DFT results

V4Cr3Ir [P4/mmm, #123] | r²SCAN | unscreened free-carrier plasma energy ħω_p: 3.92 eV | lowest plasmon energy ħω_pl: 10.64 eV | percentage of solar radiation absorbed by an opaque slab: 41 % | luminous transmittance of a 10 nm thick film: 11 % | spectral width of the hyperbolic regime: 0.00 eV | avg. Im ε_inter for λ from 800 to 2500 nm: 34
Mg5Zn3 [I4/mcm, #140] | r²SCAN | unscreened free-carrier plasma energy ħω_p: 5.91 eV | lowest plasmon energy ħω_pl: 11.49 eV | plasmonic figure of merit −ε′/ε″ at 633 nm: 2.1 | percentage of solar radiation absorbed by an opaque slab: 13 % | luminous transmittance of a 10 nm thick film: 19 % | spectral width of the hyperbolic regime: 0.00 eV
NiAs-type CrSb [P63/mmc] | r²SCAN | unscreened free-carrier plasma energy ħω_p: 2.98 eV | smallest principal value of unscreened ħω_p: 2.91 eV | lowest plasmon energy ħω_pl: 17.01 eV | percentage of solar radiation absorbed by an opaque slab: 50 % | luminous transmittance of a 10 nm thick film: 22 % | spectral width of the hyperbolic regime: 0.00 eV
YNiP2 [I-4m2, #119] | r²SCAN | unscreened free-carrier plasma energy ħω_p: 4.48 eV | smallest principal value of unscreened ħω_p: 4.43 eV | lowest plasmon energy ħω_pl: 18.14 eV | percentage of solar radiation absorbed by an opaque slab: 51 % | luminous transmittance of a 10 nm thick film: 29 % | spectral width of the hyperbolic regime: 0.00 eV
CuMnS2 [P-4m2] | r²SCAN | unscreened free-carrier plasma energy ħω_p: 3.69 eV | smallest principal value of unscreened ħω_p: 3.47 eV | lowest plasmon energy ħω_pl: 1.64 eV | optical transparency window width ΔE above the plasmon: 0.71 eV | percentage of solar radiation absorbed by an opaque slab: 57 % | luminous transmittance of a 10 nm thick film: 87 %
TiSbS2 [C2/c, #15] | r²SCAN | unscreened free-carrier plasma energy ħω_p: 4.82 eV | smallest principal value of unscreened ħω_p: 3.86 eV | lowest plasmon energy ħω_pl: 7.69 eV | plasmonic figure of merit −ε′/ε″ at 633 nm: 0.51 | percentage of solar radiation absorbed by an opaque slab: 42 % | luminous transmittance of a 10 nm thick film: 45 %
W3Mo [Immm, #71] | r²SCAN | unscreened free-carrier plasma energy ħω_p: 7.49 eV | lowest plasmon energy ħω_pl: 10.52 eV | percentage of solar radiation absorbed by an opaque slab: 37 % | luminous transmittance of a 10 nm thick film: 16 % | spectral width of the hyperbolic regime: 0.00 eV | avg. Im ε_inter for λ from 800 to 2500 nm: 21
Y2PCl2 [P-3m1] | r2SCAN+rVV10 | unscreened free-carrier plasma energy ħω_p: 3.53 eV | smallest principal value of unscreened ħω_p: 0.53 eV | lowest plasmon energy ħω_pl: 1.78 eV | interband absorption edge: 2.23 eV | optical transparency window width ΔE above the plasmon: 0.46 eV | percentage of solar radiation absorbed by an opaque slab: 58 %